Calculated properties

With r2SCAN+rVV10, we obtain for RbNpCl5 (C2/c) a sizes of spin moments (with spin-orbit coupling, Np) of 2.68 μB.

Calculations on KGdAu₂Sb₂ (P-3m1, no. 164) with r2SCAN+rVV10 yield a sizes of spin moments (with spin-orbit coupling, Gd) of 7.05 μB and a net spin moment (with spin-orbit coupling) of 7.07 μB per formula unit.

Calculations on Fe₂TaS₃ (P2₁/m, no. 11) with r2SCAN+rVV10 yield a sizes of spin moments (with spin-orbit coupling, Ta) of 0.31 μB and a net spin moment (with spin-orbit coupling) of 4.92 μB per formula unit.

Calculations on FrRa₂Ni₂F₉ (R3m, no. 160) with r2SCAN+U yield a sizes of spin moments (with spin-orbit coupling, Ni) of 1.73 μB.

Calculations on Fe₄Pd₁₅Sn (P4/mmm, no. 123) with DFT (r2SCAN) yield a sizes of spin moments (with spin-orbit coupling, Fe) of 3.58 μB.

With r2SCAN+rVV10, we obtain for CaGaNpCl₆ (P-31c, no. 163) a sizes of spin moments (with spin-orbit coupling, Np) of 3.55 μB and a net spin moment (with spin-orbit coupling) of 3.87 μB per formula unit.

Calculations on CsNiThSe₃ (P-1, no. 2) with r2SCAN+rVV10 yield a sizes of spin moments (with spin-orbit coupling, Ni) of 0.90 μB.

Calculations on Li₄IrTcO₆ (C2, no. 5) with DFT (r2SCAN) yield a sizes of spin moments (with spin-orbit coupling, Tc) of 1.21 μB and a net spin moment (with spin-orbit coupling) of 2.02 μB per formula unit.

Calculations on GdPt₂Si (Pnma, no. 62) with DFT (r2SCAN) yield a sizes of spin moments (with spin-orbit coupling, Gd) of 7.02 μB and a net spin moment (with spin-orbit coupling) of 7.17 μB per formula unit.

With DFT (r2SCAN), we obtain for Nb4MnPt5 (P4/mmm) a sizes of spin moments (with spin-orbit coupling, Mn) of 4.04 μB.

Calculations on CuPuZrS4 (Imma) with DFT (r2SCAN) yield a sizes of spin moments (with spin-orbit coupling, Pu) of 4.38 μB and a net spin moment (with spin-orbit coupling) of 4.81 μB per formula unit.

Calculations on RbK3Np2Se6 (C2/m) with r2SCAN+rVV10 yield a sizes of spin moments (with spin-orbit coupling, Np) of 2.83 μB.

Calculations on Y4Co2Sn5 (C2/m) with DFT (r2SCAN) yield a sizes of spin moments (with spin-orbit coupling, Co) of 1.32 μB.

Calculations on Li₂AcNpF₈ (I-4, no. 82) with DFT (r2SCAN) yield a sizes of spin moments (with spin-orbit coupling, Np) of 3.37 μB.

With r2SCAN+rVV10, we obtain for Cs₂PaI₂Br₄ (C2/m, no. 12) a sizes of spin moments (with spin-orbit coupling, Pa) of 0.90 μB and a net spin moment (with spin-orbit coupling) of 0.94 μB per formula unit.

With r2SCAN+rVV10, we obtain for FrFe2Se3 (Cmcm) a sizes of spin moments (with spin-orbit coupling, Fe) of 3.20 μB.

With r2SCAN+U+rVV10, we obtain for TlV₂Cl₆ (C2/m, no. 12) a sizes of spin moments (with spin-orbit coupling, V) of 2.16 μB and a net spin moment (with spin-orbit coupling) of 5.00 μB per formula unit.

With r2SCAN+U, we obtain for Ba₃Mn₂PuO₉ (P-3m1, no. 164) a sizes of spin moments (with spin-orbit coupling, Mn) of 3.47 μB, a sizes of spin moments (with spin-orbit coupling, Pu) of 2.16 μB and a net spin moment (with spin-orbit coupling) of 9.77 μB per formula unit.

Calculations on Sc₂Ni₁₅Ir₂ (R-3m, no. 166) with DFT (r2SCAN) yield a sizes of spin moments (with spin-orbit coupling, Ni) of 0.63 μB, a sizes of spin moments (with spin-orbit coupling, Ir) of 0.49 μB and a net spin moment (with spin-orbit coupling) of 9.03 μB per formula unit.

Calculations on U₂Np₃O₁₀ (P-1, no. 2) with r2SCAN+U yield a sizes of spin moments (with spin-orbit coupling, U) of 1.57 μB, a sizes of spin moments (with spin-orbit coupling, Np) of 2.55 μB and a net spin moment (with spin-orbit coupling) of 12.41 μB per formula unit.

With DFT (r2SCAN), we obtain for CrRh₂Pt₃ (Fddd, no. 70) a sizes of spin moments (with spin-orbit coupling, Cr) of 2.96 μB.

With DFT (r2SCAN), we obtain for Fe₄Pd₁₅Bi (P4/mmm, no. 123) a sizes of spin moments (with spin-orbit coupling, Fe) of 3.59 μB and a net spin moment (with spin-orbit coupling) of 18.06 μB per formula unit.

Calculations on LiWBr6 (C2/m) with r2SCAN+U+rVV10 yield a sizes of spin moments (with spin-orbit coupling, W) of 0.74 μB.

Calculations on NbMo₂Te₂Se₄ (P3m1, no. 156) with r2SCAN+rVV10 yield a sizes of spin moments (with spin-orbit coupling, Nb) of 0.34 μB and a net spin moment (with spin-orbit coupling) of 0.84 μB per formula unit.

Calculations on Ba₂UMg₂As₄ (C2/m, no. 12) with r2SCAN+rVV10 yield a sizes of spin moments (with spin-orbit coupling, U) of 2.00 μB.

With DFT (r2SCAN), we obtain for Zr4FePt (P4/mcc) a sizes of spin moments (with spin-orbit coupling, Fe) of 2.17 μB and a net spin moment (with spin-orbit coupling) of 1.52 μB per formula unit.

Calculations on K2InNpCl6 (C2/m) with r2SCAN+rVV10 yield a sizes of spin moments (with spin-orbit coupling, Np) of 3.55 μB and a net spin moment (with spin-orbit coupling) of 3.88 μB per formula unit.

Calculations on Zr₄MnBi₂ (I4/mcm, no. 140) with DFT (r2SCAN) yield a sizes of spin moments (with spin-orbit coupling, Zr) of 0.28 μB and a sizes of spin moments (with spin-orbit coupling, Mn) of 2.64 μB.

Calculations on KSrPuO₄ (Cm, no. 8) with DFT (r2SCAN) yield a sizes of spin moments (with spin-orbit coupling, Pu) of 2.51 μB.

Calculations on BaIrO₅ (P-1, no. 2) with DFT (r2SCAN) yield a sizes of spin moments (with spin-orbit coupling, Ir) of 0.18 μB.

With r2SCAN+rVV10, we obtain for Ba₂CuSnS₅ (Cmc2₁, no. 36) a sizes of spin moments (with spin-orbit coupling, Cu) of 0.26 μB.

Calculations on Np(PO4)F (C2/m) with DFT (r2SCAN) yield a sizes of spin moments (with spin-orbit coupling, Np) of 2.47 μB.